Calculated properties

FeCo2Ni in #123 | WC | magnetic moment per formula unit 6.28 μB
Sr2LaO3 in #139 | r2SCAN+rVV10 | net moment 0.00 μB/formula unit
PdPt2Au in C2/m | r2SCAN | total magnetic moment per formula unit 0.00 μB
fluorite-type LuH2 in Fm-3m | PBE | magnetic moment 0.00 μB/formula unit